Computed values

Within r2SCAN+rVV10, strontium zinc antimonide (SrZn2Sb2) (space group P-3m1) is found to have an onset of interband transitions of 1.09 eV, a solar absorptance of an opaque sample of 59 %, a luminous transmittance of a 10 nm thick film of 28 %, a width of the energy range where the principal components of Re ε differ in sign of 0.00 eV and a mean imaginary dielectric constant ε₂ due to interband transitions at wavelengths of 800 to 2500 nm of 1.3. Within r2SCAN+rVV10, strontium indium tin nitride (Sr2InSnN) (space group P21/m) is found to have an onset of interband transitions of 1.03 eV, a solar absorptance of an opaque sample of 59 %, a luminous transmittance of a 10 nm thick film of 30 %, a width of the energy range where the principal components of Re ε differ in sign of 0.00 eV and a mean imaginary dielectric constant ε₂ due to interband transitions at wavelengths of 800 to 2500 nm of 4.9. Au2STe (space group Cm) was studied in r2SCAN+rVV10, where its onset of interband transitions equals 0.97 eV, its solar absorptance of an opaque sample equals 56 %, its luminous transmittance of a 10 nm thick film equals 28 %, its width of the energy range where the principal components of Re ε differ in sign equals 0.00 eV and its mean imaginary dielectric constant ε₂ due to interband transitions at wavelengths of 800 to 2500 nm equals 6.6. Within r2SCAN+rVV10, HfSTe (space group P3m1) is found to have an onset of interband transitions of 0.78 eV, a −ε_1/ε_2 at 633 nm of 0.13, a solar absorptance of an opaque sample of 59 %, a width of the energy range where the principal components of Re ε differ in sign of 0.00 eV and a mean imaginary dielectric constant ε₂ due to interband transitions at wavelengths of 800 to 2500 nm of 5.6.